First-principles data

- BaMgIn2Ge (Imm2): r²SCAN barium 5d density of states at the Fermi energy per eV per barium atom 0.26, indium 5s density of states at the Fermi energy per eV per indium atom 0.070, indium 5p density of states at the Fermi energy per eV per indium atom 0.24, germanium 4s density of states at the Fermi energy per eV per germanium atom 0.078, germanium 4p density of states at the Fermi energy per eV per germanium atom 0.22
- Gd3SbO7 (Cmcm): r²SCAN magnetization M 0.0 Bohr magnetons per atom
- MgZnSeS (P3m1): r2SCAN+U, scaled to measurement Mn²⁺ emission energy (r2SCAN+U) 2.33 eV
- Ge (germanium) (P43212), +0.5% (001) biaxial strain: HSE06 computed direct band gap 0.990 eV, reciprocal of the direction-averaged inverse hole effective mass 0.314 m_e; vs measured: unstrained Ge (Fd-3m): hole mass = 0.28 m_e (298 K)
- TiNbGa6 (P4/mmm): r²SCAN closest Ga–Ga contact distance 2.67 Å, nearest-neighbour bond length d(Nb–Ga) 2.67 Å, nearest-neighbour bond length d(Ti–Ga) 2.67 Å
- GaAl2P3 (Cc): r²SCAN gallium 4s occupation number per atom 1.0, band center ε_4s − E_VBM of occupied Ga states -6.89 eV, gallium 4p occupation number per atom 1.9, aluminum 3p occupation number per atom 1.7, phosphorus 3p occupation number per atom 3.9, band center ε_3p − E_VBM of occupied P states -2.61 eV
- BaSrCa2Te4 (P2/m): r²SCAN electronic band gap at the r2SCAN level without SOC 1.89 eV
- BiCrTaO6 (Cmm2): r2SCAN+U rate of change of the band gap with pressure 3.8 meV/GPa, computed change in band gap per unit volumetric strain -0.72 eV, computed dE_g^dir/d ln V -2.21 eV, d(log moment)/d(log volume) 0.23, bulk modulus (K) 190 GPa
- SrSi on H-terminated diamond(001): r2SCAN with HSE06 band edges (remark: this method failed its lab check) Schottky barrier to the conduction band 2.14 eV, Schottky barrier to the valence band 3.16 eV
- LiCdPO4 (Pna21): r²SCAN Li RMS displacement per axis at 0 K 0.097 Å, Cd RMS displacement per axis at 0 K 0.038 Å, P RMS displacement per axis at 0 K 0.042 Å, O RMS displacement per axis at 0 K 0.059 Å
- Ta2VB4 (Immm): PBEsol elastic Debye temperature θD 685.3 K
- ScTaFeCo (F-43m): r²SCAN unscreened free-electron (Drude) plasma energy 4.18 eV, lowest-energy plasmon 16.40 eV, absorptance averaged over the solar spectrum in the opaque limit 46 %, light transmittance τv of a 10 nm layer 17 %, interband ε2 averaged over 800–2500 nm 22
- HfTiZr2O2 (Pm), Pm-type order, 46% pairs of dissimilar atoms: PBEsol+DMFT largest long-lived d-shell local moment in the paramagnetic state 0.093 μB, maximum equal-time d-shell moment 1.502 μB, effective mass enhancement 1.080
- Ti2Nb4Ga3C3 (C2/c): r²SCAN titanium 3d density of states at the Fermi energy per eV per titanium atom 0.53, niobium 4d density of states at the Fermi energy per eV per niobium atom 0.53, gallium 4s density of states at the Fermi energy per eV per gallium atom 0.007, gallium 4p density of states at the Fermi energy per eV per gallium atom 0.15, carbon 2p density of states at the Fermi energy per eV per carbon atom 0.056
- Sr2GaTiS5 (Cmc21): r²SCAN electron effective mass along [100] 11 m_e
- Dion–Jacobson CsBa2Ta3O10, Dy_Ba center, at the defect's most favorable μ limit: r2SCAN with HSE06 band edges formation energy in the +1 charge state with the Fermi level at the valence band maximum -3.10 eV, formation energy in the 0 charge state with the Fermi level at the valence band maximum 0.27 eV
- ErWB4 (P6/mmm), (10-11)-oriented surface: r²SCAN vacuum work function 3.8 eV
- MgCu2-type lanthanum dialuminide, neutral Vac_La center, 24-atom host supercell, Al-rich regime: PBEsol energy of formation 0.6 eV
- Li2Ba2UO6 (R-3m): r²SCAN oxygen 2p occupation number per atom 4.9, band center ε_2p − E_VBM of occupied O states -1.67 eV
- C12H10F3N3O (P-1): r2SCAN+rVV10 E above hull 321 meV/atom, cohesive energy per atom 4.98 eV atom⁻¹, mass density 1.58 g cm⁻³
- Nb2CrMn (P4/mmm): r²SCAN magnetization 0.14 T, degree of spin polarisation at the Fermi energy -41 %
- Ta2FeRu5B2 (P4/mbm): r²SCAN worst-axis resistivity scaling figure of merit ρ0 × λ 45.1 ×10⁻¹⁶ Ω m²
- Y4Ni3Pt (Pmm2): r²SCAN DOS at EF 0.73 per eV per atom
- V2MoO8 (C2/m): r²SCAN average high-frequency dielectric constant ε∞ 7.84
- CdMoTeO6 (cadmium telluromolybdate) (P-421m), O_i center, at the defect's most favorable μ limit: r2SCAN+rVV10 with HSE06 band edges formation energy in the 0 charge state with the Fermi level at the valence band maximum 2.36 eV, formation energy in the -1 charge state with the Fermi level at the valence band maximum 4.76 eV, formation energy in the -2 charge state with the Fermi level at the valence band maximum 6.63 eV
- C18H28CoF6O6 (P-1): HSE06 computed minimum direct energy gap 3.76 eV
- TlCu3Se2 (C2/m): r2SCAN+SOC (remark: The undoped crystal's own electrons and holes change the coefficient by 10 μV/K or more up to 10¹⁹ per cm³ at 300 K, up to 10²⁰ at 600 K and up to 10²⁰ at 900 K, and the second set's often at heavier doping and lower temperature too. Those values, of which some even have their sign reversed, hang on the gap, and on giving electrons and holes the same relaxation time. r2SCAN usually makes a gap too narrow. HSE06 gives these bands a gap of 0.62 eV) σ/τ at zero doping and T = 300 K 0.13 ×10¹⁸ per Ω m s, σ/τ at zero doping and T = 600 K 1.8 ×10¹⁸ per Ω m s, σ/τ at zero doping and T = 900 K 5.3 ×10¹⁸ per Ω m s
- NbIrS4 (Pmn21): r2SCAN+SOC (remark: The undoped crystal's own electrons and holes change the coefficient by 10 μV/K or more up to 10¹⁸ per cm³ at 300 K, up to 10²⁰ at 600 K and up to 10²⁰ at 900 K, and the second set's often at heavier doping and lower temperature too. Those values, of which some even have their sign reversed, hang on the gap, and on giving electrons and holes the same relaxation time. r2SCAN usually makes a gap too narrow. HSE06 gives these bands a gap of 0.85 eV) Seebeck tensor component Saa at 300 K without doping -449 μV/K, Seebeck tensor component Saa at 600 K without doping -292 μV/K, Seebeck tensor component Saa at 900 K without doping -236 μV/K, undoped thermopower at 300 K with ∇T along b 474 μV/K, undoped thermopower at 600 K with ∇T along b 304 μV/K, undoped thermopower at 900 K with ∇T along b 221 μV/K
- HfCoNi2Be2 (Cmmm): r²SCAN mean atomic volume 11 Å3/atom
- CsAlSi (P-6m2): rSCAN electron effective mass m* 0.25 m_e
- YGa3 (P63/mmc): r²SCAN mean energy for a set of vacant lattice sites 1.08 eV
- Sr2Zn2Sb3 (C2/m): r2SCAN+rVV10 C11 80.0 GPa, C12 20.9 GPa, C13 24.4 GPa, C22 92.3 GPa, C23 34.7 GPa, C33 74.6 GPa